DFT results

We ran r²SCAN+U on CaCo(AsO4)F (space group C2/c) and found that its electrons per atom (filled shells, Co 3d) is 7.2, its band centre from the valence band top (filled shells, Co 3d) is -2.16 eV, its electrons per atom (filled shells, As 4s) is 0.5, its band centre from the valence band top (filled shells, As 4s) is -9.05 eV, its electrons per atom (filled shells, As 4p) is 1.2 and its band centre from the valence band top (filled shells, As 4p) is -5.41 eV.
When InAl3P4 (space group Amm2) (-1% biaxial strain in the (100) plane) is calculated with GW (G0W0@LDA), the computed smallest direct gap is 2.224 eV.
We ran r²SCAN+rVV10 on monoclinic Ni3Sn4(001)/cubic MgSe2(100) and found that its shortest distance across is 2.31 Å and its interface dipole is -0.50 eV.
We ran HSE06 on Tl2Rh2US6 (space group C2/m) and found that its computed least direct gap is 1.34 eV.
When MnO4Te (space group P21/c) is calculated with r²SCAN+U, the Neel temperature is 22 K, the mean field temperature is 34 K, the Curie Weiss temperature is -72 K, the magnon bandwidth is 4.7 meV, the fastest magnon speed is 2.3 km/s and the slowest magnon speed is 0.75 km/s.
We ran r²SCAN+U on MgTi11O20 (space group Cm) and found that its formation energy is -3.24 eV/atom.
We ran r²SCAN+rVV10 on Cl3La6OsPt2 (space group C2/m) and found that its interband ε2 (0.5 eV) is 33, its interband ε2 (0.75 eV) is 24, its interband ε2 (1 eV) is 17, its interband ε2 (1.25 eV) is 8.9, its interband ε2 (1.5 eV) is 9.4 and its interband ε2 (2 eV) is 5.1.
When B4MgOs3 (space group Cmcm) is calculated with r2SCAN, the shear modulus is 165 GPa, the Young's modulus is 417 GPa, the Poisson ratio is 0.26, the density is 12.6 g/cm³, the hydrostatic bulk modulus is 290 GPa and the universal anisotropy index is 0.23.